Calculated properties

When Ba2YMoO6 (C2/m) is calculated with r2SCAN+U shifted to the HSE06 gap, the refractive index at 589 nm (along b) is 2.25, the refractive index at 589 nm (at 23° from c) is 2.26 and the refractive index at 589 nm (at 21° from a) is 2.30.